Simulation summary

cubic SrVO₃ (Pm-3m) by r2SCAN+U -> energy above the ground-state hull 12 meV/atom, ρ_calc 5.45 g/cm3
CoFeCrO4 (Imma) by r2SCAN+U -> energy above the ground-state hull 15 meV/atom, ρ_calc 5.26 g/cm3
PIO₄ (C2/c) by r2SCAN meta-GGA -> energy above the ground-state hull 0.0 meV/atom, E_coh per atom 4.04 eV/atom, ρ_calc 4.12 g/cm3, formation energy per atom including spin-orbit coupling -1.377 eV/atom
CeSeCl (P2₁/c) by r2SCAN+rVV10 -> energy above the ground-state hull 50 meV/atom, E_coh per atom 5.21 eV/atom, ρ_calc 4.77 g/cm3
K₂ZnAt₄O₁₂·2H₂O (C2) by r2SCAN meta-GGA -> energy above the ground-state hull 0.0 meV/atom, ρ_calc 6.07 g/cm3, formation energy per atom including spin-orbit coupling -0.798 eV/atom
SrCaZnSbP (Cmc2₁) by r2SCAN+rVV10 -> energy above the ground-state hull 55 meV/atom, E_coh per atom 3.47 eV/atom, ρ_calc 4.24 g/cm3, formation energy per atom including spin-orbit coupling -1.036 eV/atom
Rb₃Li₂GaMo₄O₁₆ (I-42d) by r2SCAN meta-GGA -> energy above the ground-state hull 9 meV/atom, E_coh per atom 5.17 eV/atom, ρ_calc 3.91 g/cm3
K₃CaPu₂O₉ (Cm) by r2SCAN+U -> energy above the ground-state hull 41 meV/atom, ρ_calc 5.66 g/cm3
TlGdMnS₃ (Cmcm) by r2SCAN+rVV10 -> energy above the ground-state hull 48 meV/atom, E_coh per atom 4.67 eV/atom, ρ_calc 5.73 g/cm3, formation energy per atom including spin-orbit coupling -1.420 eV/atom
Sr10CoFe4Mo5O30 (P1) by r2SCAN+U -> energy above the ground-state hull 11 meV/atom, ρ_calc 5.64 g/cm3
Ca(BF₄)₂ (R-3) by r2SCAN+rVV10 -> energy above the ground-state hull 22 meV/atom, E_coh per atom 5.46 eV/atom, ρ_calc 2.91 g/cm3
KAgMg2Cl6 (C2/c) by r2SCAN+rVV10 -> energy above the ground-state hull 108 meV/atom, E_coh per atom 3.40 eV/atom, ρ_calc 2.44 g/cm3
HfZr2N4 (Cmcm) by r2SCAN meta-GGA -> energy above the ground-state hull 59 meV/atom, E_coh per atom 7.04 eV/atom, ρ_calc 8.14 g/cm3, formation energy per atom including spin-orbit coupling -1.770 eV/atom
CsNa₂SbCl₆ (R3) by r2SCAN+rVV10 -> energy above the ground-state hull 55 meV/atom, E_coh per atom 3.12 eV/atom, ρ_calc 2.97 g/cm3, formation energy per atom including spin-orbit coupling -1.748 eV/atom
Ac₆CmO₁₂ (R-3) by r2SCAN meta-GGA -> energy above the ground-state hull 8 meV/atom, E_coh per atom 6.46 eV/atom, ρ_calc 8.62 g/cm3, total moment μ_tot 4 μB per formula unit, formation energy per atom including spin-orbit coupling -3.378 eV/atom
Ca₂Ni₃O₈ (C2/m) by r2SCAN+U -> energy above the ground-state hull 29 meV/atom, ρ_calc 4.44 g/cm3